Calculated properties

Within r2SCAN+rVV10 with HSE06 band edges, a Zn-site vacancy in Mg3ZnSe4 in P-43m (at the chemical potential limit most favorable to the defect) is found to have a formation energy (EF = Eg/2) of 1.72 eV.
Within r2SCAN+rVV10 shifted to the HSE06 gap, Al2Te3 in R3 is found to have a long-wavelength refractive index of 2.76, an electronic dielectric constant of 7.63, an index of refraction at 589 nm of 3.07, a birefringence Δn at long wavelengths of 0.159, a 589 nm birefringence of 0.292 and a threshold energy for direct absorption of 1 per micrometer of 2.07 eV.
Within r²SCAN, BaSr4Ti8Sn3O24 in Pmm2 is found to have a heat of formation of -3.08 eV/atom.
ScTi3 in P63/mmc was studied in PBEsol+DMFT, where its largest paramagnetic-state d-shell local moment at long times equals 0.159 Bohr magnetons, its max. instantaneous d moment equals 1.690 Bohr magnetons and its quasiparticle mass renormalisation equals 1.203.